Compound & Space group & Case & Functional & Result \\
\hline
LaRh2O6 & P-31m & at 600 K & r²SCAN & lattice thermal conductivity (κl) along [100] 3.4 W/(m·K); lattice thermal conductivity κl in the b direction 3.4 W/(m·K); κL,c 2.2 W/(m·K) \\
MgMnP4O12 & C2/c & at 300 K & r²SCAN+U & lattice thermal conductivity (κl) along [100] 1.6 W/(m·K); lattice thermal conductivity κl in the b direction 2.0 W/(m·K); κL,c 1.6 W/(m·K) \\
CsSb(PO4)2 & P-3 & at 600 K & r²SCAN & phononic part of the thermal conductivity 1.3 W/(m·K); κL (isotopically pure) 1.3 W/(m·K); κph with boundary scattering for 100 nm grains 1.2 W/(m·K); lattice thermal diffusivity (D_lat) 0.55 mm²/s; CV per unit volume 2.28 MJ/(m³ K); heat-capacity-weighted anharmonic phonon linewidth as a percentage of frequency 5.3 \\
PrV2O6(IO3) & Pbcm & at 600 K & r²SCAN & phononic part of the thermal conductivity 1.3 W/(m·K); κL (isotopically pure) 1.3 W/(m·K); κph with boundary scattering for 100 nm grains 1.3 W/(m·K); lattice thermal diffusivity (D_lat) 0.50 mm²/s; CV per unit volume 2.63 MJ/(m³ K); heat-capacity-weighted anharmonic phonon linewidth as a percentage of frequency 6.7 \\
half-Heusler SnCoV & - & evaluated at temperature T = 300 K & r²SCAN & phononic part of the thermal conductivity 19 W/(m·K); κL (isotopically pure) 20 W/(m·K); κph with boundary scattering for 100 nm grains 12 W/(m·K); lattice thermal diffusivity (D_lat) 8.1 mm²/s; CV per unit volume 2.37 MJ/(m³ K); heat-capacity-weighted anharmonic phonon linewidth as a percentage of frequency 0.63 \\
hexagonal scandium indium oxide (ScInO3) & P6_3/mmc & evaluated at temperature T = 300 K & r²SCAN & phononic part of the thermal conductivity 13 W/(m·K); κL (isotopically pure) 13 W/(m·K); κph with boundary scattering for 100 nm grains 8.6 W/(m·K); lattice thermal diffusivity (D_lat) 5.0 mm²/s; CV per unit volume 2.53 MJ/(m³ K); heat-capacity-weighted anharmonic phonon linewidth as a percentage of frequency 2.2 \\
rhombohedral cesium erbium sulfide (CsErS2) & R-3m & evaluated at temperature T = 300 K & r²SCAN+rVV10 & phononic part of the thermal conductivity 4.2 W/(m·K); κL (isotopically pure) 4.2 W/(m·K); κph with boundary scattering for 100 nm grains 2.9 W/(m·K); lattice thermal diffusivity (D_lat) 3.0 mm²/s; CV per unit volume 1.40 MJ/(m³ K); heat-capacity-weighted anharmonic phonon linewidth as a percentage of frequency 1.7 \\
tetragonal PtSO4 & P4_2/m & evaluated at temperature T = 300 K & r²SCAN & lattice thermal conductivity (κl) along [100] 18 W/(m·K); lattice thermal conductivity κl in the b direction 18 W/(m·K); κL,c 26 W/(m·K) \\